DFT results

| formula | symmetry | method | result |
|---|---|---|---|
| graftonite-type trimanganese bis(orthophosphate) | - | r2SCAN+U | elastic modulus c46 3.7 GPa |
| CaFe2O(BO3)2 | R32 | r2SCAN+U and HSE06 | elastic modulus c11 158 GPa; elastic modulus c12 73.6 GPa; elastic modulus c13 62.6 GPa; elastic modulus c33 130 GPa; elastic modulus c44 10.3 GPa; elastic modulus c14 5.7 GPa |